Crystal & Symmetry & Functional & Formation energy [eV/atom] \\
\hline
cubic yttrium gallium oxide Y3Ga5O12 & Ia-3d & r²SCAN+rVV10 & -2.9 \\
rhombohedral Ca3NiPd2Pt6 intermetallic & R-3m & r2SCAN meta-GGA & -0.8 \\